Co-Pd-Ni compound CoPd2Ni (No. 160) / WC (remark: another spin order may be lower) / total magnetic moment 3.25 μB/formula unit
Fe3Cu3Sb2 (P-4m2) / PBE (remark: another spin order may be lower) / net magnetic moment 6.73 μB/formula unit
copper zinc arsenide Cu2ZnAs2 (No. 166) / r²SCAN+rVV10 / net magnetic moment per formula unit 0.00 μB
Ta3NbC3P2 (No. 10) / r2SCAN / magnetic moment 0.00 μB/formula unit
tetrairon nitride (No. 221) / LDA / net moment 6.32 μB/formula unit
Cs2SnSe3 (C2/m) / PBE / magnetic moment per formula unit 0.00 μB
AgCrSeTe (No. 160) / PBEsol (remark: another spin order may be lower) / magnetic moment 3.01 μB per formula unit
CuSn(NH3)2(OH)6 (No. 2) / r²SCAN+U+rVV10 / net magnetic moment 0.00 μB/formula unit
Zn16Zr15TiN32 (Pm) / r2SCAN / net moment 0.00 μB per formula unit
TlAuSe2 (I-42d) / r²SCAN+rVV10 / magnetic moment per formula unit 0.00 μB
potassium iron fluoride K3FeF6 (No. 225) / r2SCAN (remark: other calculations of this phase find no net moment) / magnetic moment 5.0 μB/formula unit
potassium platinum germanide KPt5Ge2 (No. 140) / r2SCAN / total magnetic moment 0.00 μB per formula unit
Al3VO4Cl4 (No. 42) / BEEF-vdW (remark: another spin order may be lower) / total magnetic moment 2.00 μB/formula unit
YNiO(BO3) (No. 1) / r²SCAN+U / magnetic moment 0.00 μB/formula unit
D022 vanadium trialuminide / PBE / total spin moment 0.00 μB per formula unit
Sc-Co-Cu-Au compound Sc2Co3CuAu3 (No. 8) / PBEsol (remark: another spin order may be lower) / total spin moment per formula unit 3.40 μB
Au-Mn compound Au2Mn (No. 139) / OFR2 / total spin moment 4.04 μB per formula unit
Dy-Ni-Zn compound DyNiZn (No. 189) / r2SCAN (remark: 4f moments left out) / net moment 0.00 μB per formula unit
cesium manganese palladium chloride Cs2MnPdCl6 (No. 63) / r²SCAN+U+rVV10 / magnetic moment 0.00 μB/formula unit
BaSr2Nb6F20 (C2/c) / r2SCAN / net moment 0.00 μB per formula unit
Ta-Co-In compound TaCo2In (No. 225) / PBEsol / net magnetic moment per formula unit 1.97 μB
gadolinium silver silicide GdAgSi (No. 189) / r2SCAN / total magnetic moment per formula unit 0.00 μB
calcium mercury titanium oxide CaHgTi2O6 (No. 137) / r2SCAN / magnetic moment per formula unit 0.00 μB
tin iridium telluride Sn3Ir2Te3 (No. 148) / r²SCAN+rVV10 / magnetic moment 0.00 μB/formula unit
L21 Co2HfSi / PBE / total magnetic moment per formula unit 2.0 μB
Fe3Co2Al8 (I-43m) / r2SCAN / net moment 0.00 μB/formula unit
rubidium nickel oxide Rb4NiO4 (No. 12) / PBEsol (remark: another spin order may be lower) / magnetic moment 2.00 μB/formula unit
manganese cobalt nickel boride MnCoNi2B4 (No. 6) / PBEsol (remark: doubtful: the run may have ended in a false, metastable or unconverged electronic or spin state) / net magnetic moment per formula unit 0.29 μB
Hf-V-Ir compound HfVIr (No. 74) / r2SCAN / magnetic moment 0.00 μB/formula unit
Ce-Rh-In compound Ce2RhIn8 (No. 123) / PBE / total magnetic moment 1.86 μB per formula unit
titanium dioxide-B / r2SCAN / total spin moment 0.00 μB per formula unit
barium palladium iodide Ba2PdI4 (No. 123) / r²SCAN+rVV10 / total spin moment 0.00 μB/formula unit